formula, symmetry, theory, lightness in the CIE L*a*b* color space, redness (a*), CIE b*, colour coordinate C* (CIELAB)
YPdPt4Al2, I4/mmm, r²SCAN, 78, 2, 1, 2
Zr5Ga2Se2, Cmce, r²SCAN, 75, 0.00, 2, 2
AgPd2Rh3Se8, R3m, r²SCAN, 74, -1, -1, 2
Mg8Ir, I4/mmm, r²SCAN, 87, -1, -1, 1
Sr2Au3P, Fmmm, r²SCAN, 76, 0.00, 5, 5
BaCoZn2Ga, P4/mmm, r²SCAN, 76, -1, -1, 1
CaTiIr2Ga, I-4m2, r²SCAN, 75, 0.00, -3, 3
YB, Cmcm, r2SCAN+rVV10, 73, 0.00, 9, 9
Rh7Sb, Fm-3m, r²SCAN, 89, -1, 6, 6
Zr5Si2As2, Cmce, r²SCAN, 72, 2, 2, 3
NaPt3O4, Pm-3n, r²SCAN, 66, -15, 12, 19
YScW2C3, Cm, r²SCAN, 72, 2, 9, 9